Calculated properties

Crystal; Space group; Case; Theory; Remark; Result
BeSe; P4/nmm; +0.5% uniaxial strain along [100]; rVV10; -; lowest zone-center optical phonon frequency (negative if imaginary) 124.4 1/cm
Au2MgScY; I-4m2, tetragonal; -; DFT-PBEsol; -; lowest zone-center optical phonon frequency (negative if imaginary) 69.15 1/cm
Hg7S6Se; R3m; -; Stillinger-Weber (force field); -; lowest zone-center optical phonon frequency (negative if imaginary) 22.19 1/cm
HfPd2TiW2; Imm2, orthorhombic; -; PET-OMat-S (machine-learned potential); -; lowest zone-center optical phonon frequency (negative if imaginary) -33.65 1/cm
Cd2Hg2STe3; Pmm2, orthorhombic; -; PET-OMAD-S (machine-learned potential); -; "lowest zone-center optical phonon frequency (negative if imaginary) 20.91 1/cm; mean κ_lat (T = 300 K) 0.765 W/m·K; isotopically pure lattice thermal conductivity κ_pure at 300 K, averaged over x, y and z 0.767 W/m·K"
Co6HfSc4Zr; I4/mmm, tetragonal; -; DFT-PBEsol; -; lowest zone-center optical phonon frequency (negative if imaginary) 85.98 1/cm
PdNiGe; P4/nmm; +1.5% uniaxial strain along [110]; DFT-HSE06; -; lowest zone-center optical phonon frequency (negative if imaginary) 101.4 1/cm
MgO6Sc2Si; I4/m, tetragonal; -; MACE-MPA-0 (machine-learned potential); -; lowest zone-center optical phonon frequency (negative if imaginary) -290.1 1/cm
Ga2Sc2BN5; Imm2; -; DFT-r2SCAN; -; lowest zone-center optical phonon frequency (negative if imaginary) -438.7 1/cm
I6SnSr2; C2/m, monoclinic; -; rVV10; -; lowest zone-center optical phonon frequency (negative if imaginary) 18.29 1/cm
Cr7Ta; I4/mmm, tetragonal; -; DFT-r2SCAN; -; lowest zone-center optical phonon frequency (negative if imaginary) 149.7 1/cm
GaSi2Y2; Immm, orthorhombic; -; DFT-PBEsol; -; "lowest zone-center optical phonon frequency (negative if imaginary) 114.0 1/cm; electron-phonon coupling constant λ 0.397; mean free path of electrons at 300 K 6.757 nm"
Cd5S2Te4Zn; P3m1, trigonal; -; PET-MAD-S 1.6 (machine-learned potential); -; "lowest zone-center optical phonon frequency (negative if imaginary) 20.53 1/cm; mean κ_lat (T = 300 K) 2.848 W/m·K; κL perpendicular to c at 300 K 3.008 W/m·K; c-axis lattice thermal conductivity at 300 K 2.527 W/m·K; isotopically pure lattice thermal conductivity κ_pure at 300 K, averaged over x, y and z 2.892 W/m·K"
KLaSe2; P63/mmc; -; SevenNet-0 (machine-learned potential); -; lowest zone-center optical phonon frequency (negative if imaginary) 27.96 1/cm
LaPb2; I41/amd; -; MACE-MPA-0 (machine-learned potential); -; lowest zone-center optical phonon frequency (negative if imaginary) -35.90 1/cm
BaFMgO4P; C2/c, monoclinic; -; DFT-r2SCAN; -; "lowest zone-center optical phonon frequency (negative if imaginary) 34.09 1/cm; ⟨ε∞⟩ 2.698; isotropically averaged refractive index n(λ → ∞) 1.643"
AsAuTe; Cm, monoclinic; -; rVV10; -; lowest zone-center optical phonon frequency (negative if imaginary) 49.86 1/cm
AgAl3Co2; P4/mmm, tetragonal; -; PET-OMat-S (machine-learned potential); -; lowest zone-center optical phonon frequency (negative if imaginary) 70.70 1/cm
Ni3Rh2; Immm, orthorhombic; biaxially strained by -1.5% in the (100) plane, cell otherwise fixed; DFT-PBEsol; -; lowest zone-center optical phonon frequency (negative if imaginary) 107.9 1/cm
Hf2WPt; P4/mmm; -; DFT-HSE06; -; lowest zone-center optical phonon frequency (negative if imaginary) 91.45 1/cm
AuCu2Pd6Sn3; Pmmm, orthorhombic; biaxially strained by -2.25% in the (010) plane, cell otherwise fixed; DFT-PBEsol; -; lowest zone-center optical phonon frequency (negative if imaginary) 64.80 1/cm
Nb4Rh4SbSn3; P-43m, cubic; constrained to the Nb4Rh4Bi3Sb lattice; DFT-r2SCAN; -; lowest zone-center optical phonon frequency (negative if imaginary) 60.66 1/cm
CaMoSe4; I41/a; -; PET-OMAD-S (machine-learned potential); -; lowest zone-center optical phonon frequency (negative if imaginary) 20.55 1/cm
Ba2TlVO6; I4/m; -; DFT-r2SCAN; doubtful; "lowest zone-center optical phonon frequency (negative if imaginary) 37.39 1/cm; ⟨ε∞⟩ 6.346; isotropically averaged refractive index n(λ → ∞) 2.519"
Mn3Ga; Pmm2; -; DFT-PBEsol; doubtful; lowest zone-center optical phonon frequency (negative if imaginary) 120.9 1/cm
Cl3Si; R-3, rhombohedral; -; PBEsol+D3; -; lowest zone-center optical phonon frequency (negative if imaginary) 39.75 1/cm
O4SbTa; I41/a, tetragonal; -; HISS; -; lowest zone-center optical phonon frequency (negative if imaginary) -135.2 1/cm
B2 GaRu; -; biaxial ε∥ = -1.5%, (001) plane; optB88-vdW; -; lowest zone-center optical phonon frequency (negative if imaginary) 214.2 1/cm
In2Ga2AsSb3; P3m1; -; PET-MAD-S 1.6 (machine-learned potential); -; lowest zone-center optical phonon frequency (negative if imaginary) 30.26 1/cm
Rh3Ta; P63/mmc, hexagonal; -; SOGGA; -; lowest zone-center optical phonon frequency (negative if imaginary) 111.2 1/cm
BIn3N3P; P3m1, trigonal; biaxial ε∥ = +2%, (11-20) plane; MACE-MPA-0 (machine-learned potential); -; lowest zone-center optical phonon frequency (negative if imaginary) 49.07 1/cm
Hf2OSi; P63/mmc, hexagonal; biaxial ε∥ = +1%, (0001) plane; DFT-r2SCAN; -; lowest zone-center optical phonon frequency (negative if imaginary) 60.09 1/cm